First-principles data

compound & symmetry & system & method & remark & result \\
\hline
trirutile iron(II) tantalate(110) & - & top layer 2 O, then O & r2SCAN+U & - & filled surface states above valence top 0.85 eV; tensile surface stress averaged over directions 0.3 N/m \\
6H-zinc sulfide(213̄0) & P6₃mc & top layer ZnS, then ZnS & r²SCAN & - & filled surface states above valence top 1.06 eV; tensile surface stress averaged over directions 0.1 N/m \\
HgNd₂O₄(001) & C2/m & top layer O, then Hg & r²SCAN & 4f levels left out & filled surface states above valence top 0.16 eV; tensile surface stress averaged over directions 0.8 N/m \\
barium thiocyanate(001) & C2/c & top layer N, then C & r²SCAN & - & filled surface states above valence top 0.20 eV; tensile surface stress averaged over directions 0.2 N/m \\
RbVO₂(SeO₄)·3H₂O(001) & P2₁ & top layer O, then H & r²SCAN & - & filled surface states above valence top 0.20 eV; tensile surface stress averaged over directions 0.4 N/m \\
Ca2SnO4 & Pbam & (111) surface, ending in 2 O over CaO & r²SCAN & - & filled surface states above valence top 0.52 eV; tensile surface stress averaged over directions 0.2 N/m \\
Ti₂Sc₂O₇(111) & C2/m & top layer O, then O and Sc & r²SCAN & - & filled surface states above valence top 0.15 eV; tensile surface stress averaged over directions 0.6 N/m \\
Mn₅Ba₆O₁₆(001) & Cmce & top layer a half layer of O, then Mn & r2SCAN+U & - & filled surface states above valence top 0.58 eV; empty surface states below conduction bottom 0.29 eV; tensile surface stress averaged over directions 0.1 N/m \\